Sr₂HfPbO₆ (P4/m, No. 83) by DFT-PBEsol => cell volume (Z = 1) 140.6 Å³
PtSbTe (Pmn2₁, No. 31) by r2SCAN+rVV10 => unit cell volume (Z = 2) 148.5 Å³
PdTeCl (Pmmn, No. 59) by HSEsol => unit cell volume (12 atoms) 318.8 Å³
Na3CoO3 (P-1) by DFT (r2SCAN) => unit cell volume 189.4 Å³, number of formula units Z 2